MgAl2Te4 (space group No. 121), 300 K by r²SCAN+rVV10 -> lattice thermal conductivity (a) 9.2 W/(m K), lattice thermal conductivity (b) 9.2 W/(m K), lattice thermal conductivity (c) 3.9 W/(m K)
berthierite (FeSb2S4) by r²SCAN shifted to the HSE06 gap -> calculated onset above band gap 0.09 eV, onset of direct absorption at 10 per μm 2.60 eV, direct absorption at 589 nm 3.0 per μm, efficiency of an ideal solar cell 0.5 μm thick by direct absorption 24.1 %
NbCoIrZn(100) surface (space group No. 216), top layer half a plane of CoIr, then NbZn by r2SCAN meta-GGA -> work function 4.27 eV
Sc2PSbO8 (space group No. 65) by SevenNet-0 (machine-learned potential) -> shear modulus (Hill average) 95.49 GPa, Young's modulus (Hill average) 243.5 GPa, Poisson's ratio (Hill average) 0.275, longitudinal speed of sound in a polycrystal 8.091 km/s, transverse speed of sound in a polycrystal 4.508 km/s, elastic Debye temperature 673.7 K
YPd5As (space group No. 123) by r2SCAN meta-GGA -> plasma energy (a) 3.1 eV, plasma energy (c) 3.4 eV
Ge2B2O5 (space group P1), at 600 K by r2SCAN meta-GGA -> lattice thermal conductivity within one 100 nm grain (a) 1.2 W/(m K), lattice thermal conductivity within one 100 nm grain (b) 1.1 W/(m K), lattice thermal conductivity within one 100 nm grain (c) 2.0 W/(m K)
MgBe4S5 (space group P21), (20-1) surface by r²SCAN+rVV10 -> surface energy 0.72 J/m2
cubic Laves phase lanthanum dialuminide (space group No. 227) by optB86b-vdW -> volume 22.1 Å³/atom